Formula & Symmetry & Theory & Unit cell volume [Å³] & Number of formula units Z & Volume per atom [Å³] \\
\hline
C$_{6}$H$_{4}$ClNO & P2$_{1}$ & PET-MAD-S 1.6+D3(BJ) (machine-learned potential) & 298.6 & 2 & 11.49 \\
AgFSrTe & P4/nmm & r2SCAN+rVV10 & 178.1 & 2 & 22.26 \\